Simulation summary

[r2SCAN] YNbGe in No. 129, temperature: 1950, phases: both: change of enthalpy from crystal to melt at 1950 K, by ab initio dynamics = 122.4 kJ/mol, change of volume from crystal to melt at 1950 K, by ab initio dynamics = 6.8 %, density of the melt at 1950 K, by ab initio dynamics = 5.85 g/cm³, mean diffusion coefficient of the melt's atoms at 1950 K, by ab initio dynamics = 1.6 10⁻⁵ cm²/s, density of states at the Fermi level of the melt at 1950 K, by ab initio dynamics = 0.82 per eV and atom, volume of the crystal at 1950 K, by ab initio dynamics = 22.54 Å³ per atom
[PET-OMAD-S (machine-learned potential)] RuPSe in P21/c: lowest optical phonon at the zone centre (negative if imaginary) = 124.3 cm⁻¹, mean linear thermal expansion coefficient at 300 K = 5.937 10⁻⁶/K, mean Grüneisen parameter at 300 K = 1.246, heat capacity at constant pressure at 300 K = 66.24 J/(mol K), entropy at 298.15 K = 69.48 J/(mol K)
[r2SCAN+rVV10] Tl2CuSnCl6 in No. 225: energy above hull = 65 meV/atom, cohesive energy = 3.13 eV/atom, states at Fermi level = 0.12 per eV per atom, unenhanced Sommerfeld coefficient = 2.8 mJ/(mol K²), density = 5.22 g/cm³, formation energy with spin-orbit coupling = -1.071 eV/atom
[r2SCAN] Ag5ZnGa8 in No. 82: energy above hull = 108 meV/atom, cohesive energy = 2.66 eV/atom, states at Fermi level = 0.35 per eV per atom, unenhanced Sommerfeld coefficient = 11.5 mJ/(mol K²), density = 7.59 g/cm³
[r2SCAN] ErTaO4 in P2/c: isochoric heat capacity (50 K) = 19.2 J/(mol K), isochoric heat capacity (100 K) = 49.2 J/(mol K), isochoric heat capacity (200 K) = 90.0 J/(mol K), isochoric heat capacity (298 K) = 113.4 J/(mol K), isochoric heat capacity (600 K) = 138.0 J/(mol K), isochoric heat capacity (1000 K) = 145.2 J/(mol K)
[r2SCAN] Ta3Se4 in No. 176: vibrational entropy (50 K) = 23.8 J/(mol K), vibrational entropy (100 K) = 79.8 J/(mol K), vibrational entropy (200 K) = 175.0 J/(mol K), vibrational entropy (298 K) = 238.7 J/(mol K), vibrational entropy (600 K) = 357.7 J/(mol K), vibrational entropy (1000 K) = 445.9 J/(mol K)
[r2SCAN] Ba2InGaO5 in Imma: vibrational entropy (50 K) = 22.5 J/(mol K), vibrational entropy (100 K) = 74.7 J/(mol K), vibrational entropy (200 K) = 168.3 J/(mol K), vibrational entropy (298 K) = 239.4 J/(mol K), vibrational entropy (600 K) = 380.7 J/(mol K), vibrational entropy (1000 K) = 492.3 J/(mol K)
[r2SCAN] CrRh5Ir2 in No. 139: energy above hull = 33 meV/atom, cohesive energy = 5.69 eV/atom, states at Fermi level = 0.95 per eV per atom, unenhanced Sommerfeld coefficient = 18.00 mJ/(mol K²), density = 14.33 g/cm³, formation energy with spin-orbit coupling = -0.083 eV/atom
[PBEsol+DMFT at 600 K with a fixed double counting] tantalum hemicarbide (Ta2C) in No. 60: magnetic ions' share of the states at the poorer edge of the gap by DMFT, taken as 0 if there is no gap or a wide band sets it = 0.00 %, electronic heat capacity coefficient by DMFT = 2.28 mJ/(mol K²)
[r2SCAN] Y2PdAl in No. 123: energy above hull = 45 meV/atom, cohesive energy = 4.64 eV/atom, states at Fermi level = 0.49 per eV per atom, unenhanced Sommerfeld coefficient = 4.60 mJ/(mol K²), density = 5.74 g/cm³
[r2SCAN] Sc2Rh4ZnGa in No. 123: isochoric heat capacity (50 K) = 47.2 J/(mol K), isochoric heat capacity (100 K) = 123.2 J/(mol K), isochoric heat capacity (200 K) = 174.4 J/(mol K), isochoric heat capacity (298 K) = 187.2 J/(mol K), isochoric heat capacity (600 K) = 196.8 J/(mol K), isochoric heat capacity (1000 K) = 198.4 J/(mol K)
[r2SCAN] NiCuZn in No. 44: energy above hull = 56 meV/atom, cohesive energy = 3.45 eV/atom, states at Fermi level = 0.38 per eV per atom, unenhanced Sommerfeld coefficient = 2.67 mJ/(mol K²), density = 8.97 g/cm³